DFT results

* La3AgIn2 in P4/mmm: r²SCAN absorption of a small sphere in water (400 to 700 nm) 20 μm²/μm³, absorption of a small sphere in water (700 to 1350 nm) 4.9 μm²/μm³
* Na₂Mg₂NiH₆ in Pnma: r²SCAN energy above hull 0.0 meV/atom, cohesive energy 2.51 eV/atom, density 2.09 g/cm³